DFT results

The Cu 2p core level of Ti2Cu in I4/mmm (reference: copper, in space group 225) was studied in r2SCAN meta-GGA, where its binding energy EB (EF = 0) equals 933.17 eV, its core-level shift equals 0.47 eV, its initial-state component of the XPS chemical shift equals 0.78 eV and its final-state screening contribution to the chemical shift equals -0.31 eV.

AlInSr₂S₅ in Cmc2₁ was studied in HSE06 hybrid DFT, where its theoretical Eg equals 3.02 eV.

Within r²SCAN+rVV10, Cd₃Te₂S in P3m1 (absolute temperature 300 K) is found to have a third-order force as a percentage of the second-order force for classical thermal displacements of 24, a four-phonon percentage of the total scattering rate of heat-carrying phonons of 33 and an off-diagonal contribution to lattice thermal conductivity in percent of 3.

Within DFT (PBEsol), Zn₂Cd₃Se₂Te₃ in R3m (shear strain of +4.5% between the [1-100] and [0001] directions) is found to have a reciprocal of the direction-averaged inverse hole effective mass of 0.170 m_e, an E_strained − E_unstrained of 2.787 meV per atom and a τ_shear of 0.670 GPa.

LaSrSe₂ in P4/mmm was studied in r²SCAN+rVV10, where its imaginary dielectric function ε2 (interband only) at 0.5 eV equals 0.64, its imaginary dielectric function ε2 (interband only) at 0.75 eV equals 0.29, its imaginary dielectric function ε2 (interband only) at 1 eV equals 0.31, its imaginary dielectric function ε2 (interband only) at 1.25 eV equals 0.66, its imaginary dielectric function ε2 (interband only) at 1.5 eV equals 1.7 and its imaginary dielectric function ε2 (interband only) at 2 eV equals 2.2.

Within r2SCAN meta-GGA, Sr₆SSe₃Te₂ in C2/m is found to have a mean bond length between the Sr site and its 6 nearest neighbours of 3.195 Å.

Within r2SCAN meta-GGA, RbSbS₂O₈ in R32 is found to have an E_above_hull of 54 meV per atom, a cohesive energy (E_coh) of 4.22 eV/atom, a ρ of 3.59 g/cm³ and a DFT+SOC formation energy of -1.555 eV/atom.

the NbAs₂(10-1) [C2/m]/SnTe(100) [Fm-3m] interface was studied in r²SCAN+rVV10, where its minimum interfacial distance equals 2.78 Å and its interface dipole (ID) equals 0.57 eV.

Within HSE06 hybrid DFT, substitutional Cu on the Zn site adjacent to interstitial Zn in wurtzite ZnO (remark: Cu_Zn–Zn_i(+2) has rearranged away from the named sites) is found to have a net magnetic moment of the defect with charge +2 of 1 Bohr magnetons.

Substitutional Sn on the In site in GaInCu₂O₄ in P-3m1 was studied in DD-RSH-CAM, where its charge-state transition level (0/1+) referenced to the VBM equals 2.56 eV and its charge-state transition level (0/1+) under the CBM equals 0.07 eV.

Cd₂CaLiF₈ in Pmmm was studied in HSE06 hybrid DFT, where its maximum magnitude of the atomic-sphere moment μ(F) equals 0.33 Bohr magnetons.

SnAuPd₆ in P4/mmm was studied in r2SCAN meta-GGA (remark: metallic, and in good metals electrons carry most of the heat), where its B/G ratio equals 4.22, its longitudinal sound velocity equals 4.24 km s⁻¹, its vt equals 1.80 km s⁻¹, its average elastic wave velocity vm equals 2.03 km s⁻¹, its Debye temp. equals 241 K and its minimum lattice thermal conductivity κ_min equals 0.69 W/mK.

Within HSE06 hybrid DFT, AuPtPd₂ in P4/mmm (lattice fixed to that of Pd₂CoAu) is found to have a theoretical Eg of 0.00 eV.

Fe₂Tb₂Si₂C in C2/m was studied in r2SCAN meta-GGA (remark: With all its spins parallel, the crystal lies 43 meV per spin above this order in r2SCAN, which is far less than in the model. So its spins don't follow the model, and none of these values can be relied on), where its Curie–Weiss temperature excluding 4f moments equals -778 K.

Within r2SCAN meta-GGA, the (041) surface of LaNi4Si in Cmmm (no spin) is found to have an electron work function of 3.60 eV.

Within r²SCAN+U, the (010) surface of NaCaMn2(HPO4)2(PO4) in C2/c (ending in Na over half a plane of H4O4 and 2 O, from the bulk band edges) is found to have a CBM depth below vacuum of 1.40 eV.

Al₂Au₃Ag₂ in C2/m was studied in r2SCAN meta-GGA, where its distance between the nearest gold and aluminum atoms equals 2.55 Å and its distance between the nearest silver and aluminum atoms equals 2.75 Å.

In₂ZnIr₂ in C2/c was studied in r2SCAN meta-GGA, where its theoretical Eg equals 0.00 eV.

Within r2SCAN meta-GGA, Al₂Sr₃Ge₂ in Immm is found to have a ħΩ_p of 2.3 eV, an rms Fermi velocity √⟨v_F²⟩ of 0.47 ×10⁶ m/s, a spin-summed density of states at the Fermi energy of 0.27 per eV per atom, a total e–ph coupling constant of 0.29, a λtr of 0.31 and a phonon energy at 50% of the integrated transport EPC strength λtr of 16 meV.

Within r²SCAN+rVV10, HgCa₄Cl₈ in C2/m is found to have an electron effective mass for density of states calculations of 1.8 m_e, an electron effective density of states (Nc) at 300 K of 6.3e+19 cm⁻³, a spacing of the two lowest CBs of 0.06 eV, an effective hole mass of 2.1 m_e, a valence-band density-of-states effective mass of 6.2 m_e and an effective DOS Nv (T = 300 K) of 3.9e+20 cm⁻³.

BiMnIn2S6 in P-1 was studied in r2SCAN meta-GGA, where its average self-force constant of Bi equals 101 N/m, its average self-force constant of Mn equals 119 N/m, its average self-force constant of In equals 146 N/m and its average self-force constant of S equals 108 N/m.

Within r²SCAN+rVV10, C₁₁H₁₀AuCl₄N in P-1 is found to have a N 2p orbital occupancy per atom of 3.4, a mean energy of the filled nitrogen 2p states measured from the valence band edge of -7.26 eV, a H 1s orbital occupancy per atom of 0.7, a mean energy of the filled hydrogen 1s states measured from the valence band edge of -6.00 eV, an Au 5d orbital occupancy per atom of 9.0 and a mean energy of the filled gold 5d states measured from the valence band edge of -4.20 eV.

Within PET-MAD-S 1.6 (machine-learned potential), Ga₃AlPBiAs₂ in Pm is found to have a bulk elastic modulus of 62 GPa.

Within vdW-DF3-opt2, SrCsTeF in P4/nmm is found to have a mean atomic volume of 30.8 Å3/atom.

Within r2SCAN meta-GGA, Ca2YTaN4 in P2/m is found to have a me* along b of 0.19 m_e, a me* along [101] of 0.24 m_e and an electron effective mass along an axis tilted 2 degrees from [10−1] of 1.5 m_e.

Within r²SCAN+rVV10, ZrSeTe in P3m1 (+2.4% biaxial strain in the (0001) plane) is found to have a mean atomic volume of 29.3 Å3/atom.

Within HSE06 hybrid DFT, F vacancy in BaCuSeF in P4/nmm is found to have a charge-state transition level (0/1+) referenced to the VBM of 1.72 eV and a charge-state transition level (0/1+) under the CBM of 0.83 eV.

The (10-11) surface of Mn2Co4GaSi in R-3m (ending in Co over Ga and, on the other side, ending in Mn over Co and Si) was studied in r2SCAN meta-GGA, where its mean specific surface energy equals 2.44 J m-2 and its tensile surface stress averaged over both faces and all in-plane directions equals 2.1 N/m.

Within r²SCAN+SOC, hole-type charge carriers in loellingite FeAs₂ (remark: The undoped crystal's own electrons and holes change the coefficient by 10 μV/K or more up to 10¹⁹ per cm³ at 600 K and up to 10²⁰ at 900 K, and the second set's often at heavier doping and lower temperature too. Those values, of which some even have their sign reversed, hang on the gap, and on giving electrons and holes the same relaxation time. r2SCAN usually makes a gap too narrow. HSE06 gives these bands a gap of 1.29 eV) is found to have a peak relaxation-time-normalized power factor at 300 K of 33 ×10¹⁰ W/(m K² s), a peak relaxation-time-normalized power factor at 600 K of 58 ×10¹⁰ W/(m K² s) and a peak relaxation-time-normalized power factor at 900 K of 64 ×10¹⁰ W/(m K² s).

Within r2SCAN meta-GGA, PtMgO₃ in R-3 is found to have a bulk elastic modulus of 177 GPa.

Ag2Sc2USe6 in C2/m was studied in r²SCAN+rVV10, where its E_above_hull equals 33 meV per atom, its cohesive energy (E_coh) equals 4.68 eV/atom, its ρ equals 6.28 g/cm³ and its DFT+SOC formation energy equals -1.316 eV/atom.

Ra4LuMn3O12 in R-3m was studied in r²SCAN+U, where its avg. Bader charge (Ra) equals 1.65 e, its avg. Bader charge (Lu) equals 2.19 e, its avg. Bader charge (Mn) equals 1.97 e and its avg. Bader charge (O) equals -1.22 e.